Computed values

Compound; Symmetry; Method; Result
B3GaN4; P-43m; mBEEF; "unit cell volume (8 atoms) 57.19 Å³; volume per atom 7.149 Å³"
C6Cs2FeMgN6; Fm-3m; r2SCAN+rVV10; "unit-cell volume 1104 Å³; number of atoms in the cell 64"